DFT results

1. HfNi2Si2 (#139): SG4 lowest ω_opt(Γ) (< 0 if imaginary) 141.8 cm^-1
2. Rb2BeO2 (#72): SevenNet-0 (machine-learned potential) lowest ω_opt(Γ) (< 0 if imaginary) 60.31 cm^-1
3. LaPdMnGe2 (#119), ε_biax = +2% in the (110) plane, all other strains zero: r2SCAN meta-GGA lowest ω_opt(Γ) (< 0 if imaginary) 64.78 cm^-1
4. Ti4FeNi (#123): PET-OMat-S (machine-learned potential) lowest ω_opt(Γ) (< 0 if imaginary) 100.1 cm^-1
5. half-Heusler TiNiPb (F-43m): EAM (force field) lowest ω_opt(Γ) (< 0 if imaginary) 141.3 cm^-1
6. Zr2Zn2Sn (#65): HSE03 lowest ω_opt(Γ) (< 0 if imaginary) 89.55 cm^-1
7. InMnP (#129), in the MgMnP lattice: MACE-MPA-0 (machine-learned potential) lowest ω_opt(Γ) (< 0 if imaginary) 97.14 cm^-1
8. Cd5S4Te (P3m1): DFT (PBEsol) lowest ω_opt(Γ) (< 0 if imaginary) 14.37 cm^-1